{"formula": "AlGa3SeTe5", "sg": "Cm", "xc": "PBEsol", "volume of the conventional unit cell (20 atoms) [Å³]": 598.8}
{"formula": "In3As2Sb", "sg": "Pmn21", "xc": "PET-MAD-S 1.6 (machine-learned potential)", "volume of the conventional unit cell [Å³]": 365.4, "number of formula units Z": 2}
{"formula": "Na3ScCl6", "sg": "R3", "xc": "PET-OMat-S (machine-learned potential)", "volume of the conventional unit cell (hexagonal axes) [Å³]": 768.6, "number of atoms in the cell": 30, "volume per atom [Å³]": 25.62}
{"formula": "Np2Se5", "sg": "P42/nmc", "xc": "PBEsol", "volume of the conventional unit cell [Å³]": 300.4, "number of formula units Z": 2}
{"formula": "TlCs2H2", "sg": "P4/nmm", "xc": "r2SCAN", "volume of the conventional unit cell (10 atoms) [Å³]": 321.4}
{"formula": "GaCoRhMn", "sg": "F-43m", "xc": "SOGGA", "volume of the conventional unit cell (Z = 4) [Å³]": 195.7, "volume per atom [Å³]": 12.23}
{"formula": "CSi3", "sg": "R-3", "xc": "GFN1-xTB (tight binding)", "volume of the conventional unit cell (hexagonal axes) [Å³]": 350.7, "number of formula units Z": 6}
{"formula": "SnAgCs2Br5Cl", "sg": "I4mm", "xc": "HSE03", "volume of the conventional unit cell [Å³]": 688.9, "number of atoms in the cell": 20, "volume per atom [Å³]": 34.45}
{"formula": "Rh3Ga", "sg": "I4/mmm", "xc": "r2SCAN", "volume of the conventional unit cell [Å³]": 109.9, "number of atoms in the cell": 8}
{"formula": "Sc2WMn3", "sg": "C2/m", "xc": "r2SCAN", "volume of the conventional unit cell [Å³]": 201.1, "number of atoms in the cell": 12}
{"formula": "C14H20MnN2O10", "sg": "P-1", "xc": "vdW-DF2", "volume of the conventional unit cell (47 atoms) [Å³]": 443.4}
{"formula": "In12Cu7Ca2", "sg": "P-3", "xc": "r2SCAN", "volume of the conventional unit cell [Å³]": 433.2, "number of atoms in the cell": 21, "volume per atom [Å³]": 20.63}
{"formula": "Ag3O2", "sg": "R-3m", "xc": "r2SCAN", "volume of the conventional unit cell (hexagonal axes) [Å³]": 247.8, "number of atoms in the cell": 15}
{"formula": "SrRbSb", "sg": "P4/nmm", "xc": "PBEsol", "volume of the conventional unit cell (Z = 2) [Å³]": 266.6}
{"formula": "CdK2O2", "sg": "I4/mmm", "xc": "MACE-MPA-0 (machine-learned potential)", "volume of the conventional unit cell [Å³]": 228.7, "number of formula units Z": 2}
{"formula": "Al2NP", "sg": "P3m1", "xc": "PBE", "volume of the conventional unit cell [Å³]": 60.99, "number of atoms in the cell": 4, "volume per atom [Å³]": 15.25}